orthorhombic Sn₂Ir₂Mg (space group Pmmn); r²SCAN; electronic density of states near the Fermi level (within about 0.2 eV) 0.383 states/eV per atom; modulus of rigidity (Hill average) 59.11 GPa; E_Hill 155.6 GPa; ΔE (vs. P3̄m1 phase) -22.58 meV atom⁻¹; Poisson's ratio (Voigt–Reuss–Hill average) 0.316; polycrystalline longitudinal elastic wave velocity vl 4.387 km s⁻¹
AuSn2Bi (space group Cmcm); r²SCAN+rVV10 (remark: metallic, and in good metals electrons carry most of the heat); B/G 5.35; longitudinal speed of sound 2.70 km s⁻¹; speed of sound (transverse waves) 1.05 km s⁻¹; average elastic wave velocity vm 1.19 km s⁻¹; Debye temperature θD 117 K; lower limit of lattice thermal conductivity 0.29 W/m·K
AlCl3 (space group R-3); r²SCAN+rVV10; effective mass of electrons 1.40 m_e
orthorhombic Ga₂MgCs₄As₄ (space group I222); HSE06+D3; calculated energy band gap 1.34 eV
monoclinic V₃Ga₂O₈ (space group C2/c); r²SCAN+U; effective mass of electrons 6.20 m_e
tetragonal Pd₄BaAs₃ (space group P4/mmm); r²SCAN; average net Bader charge per Ba atom 1.36 e; average net Bader charge per Pd atom -0.15 e; average net Bader charge per As atom -0.26 e
VMn2Co (space group Fm-3m); r²SCAN; V local moment -2.04 μ_B; Mn local moment 3.00 μ_B; Co local moment 1.56 μ_B
cubic MgCu₆O₈ (space group Fm3̄m), (110) slab, terminated by a half layer of O over a half layer of Cu, a half layer of O and Cu₂MgO₄; r²SCAN; μ_loc (topmost Cu atoms) 0.50 μ_B
orthorhombic MoTaAs₂ (space group Imm2), -1% (100) biaxial strain; PBEsol+DMFT; largest long-lived d-shell local moment in the paramagnetic state 0.098 μ_B; maximum short-time (τ = 0) d-shell moment 1.753 μ_B; m*/m_band 1.062
BiCu3S3 (space group P212121), Cu vacancy, site 4a at 0.13 0.36 0.91; HSE06; (-/0) thermodynamic transition level above the valence band edge 0.07 eV; (-/0) thermodynamic transition level below the conduction band edge 1.64 eV
Y2AlSi2 (space group Immm); HSE06; calculated energy band gap 0.00 eV
monoclinic Fe₃O₁₆P₂ (space group C2/m); r²SCAN+U; vibrational Helmholtz energy A_vib at 50 K 79 meV atom⁻¹; vibrational Helmholtz energy A_vib at 100 K 77 meV atom⁻¹; vibrational Helmholtz energy A_vib at 200 K 68 meV atom⁻¹; vibrational Helmholtz energy A_vib at 298 K 51 meV atom⁻¹; vibrational Helmholtz energy A_vib at 600 K -35 meV atom⁻¹; vibrational Helmholtz energy A_vib at 1000 K -202 meV atom⁻¹